Simulation summary

With r2SCAN+rVV10, we obtain for C13H13BrO3S (P-1) a unit cell volume (Z = 2) of 639.8 Å³ and a volume per atom of 10.32 Å³.

With r2SCAN, we obtain for Sr2Zn3GaGe4 (P-4m2) a unit cell volume of 206.2 Å³ and a number of formula units Z of 1.

Calculations on Ca3N2 (Ia-3) with r2SCAN+rVV10 yield a conventional cell volume of 1469 Å³ and a number of formula units Z of 16.

Calculations on ordered MnSi0.5Ge0.5 (No. 4) with r2SCAN yield a unit-cell volume of 101.2 Å³, a number of atoms in the cell of 8 and a volume per atom of 12.65 Å³.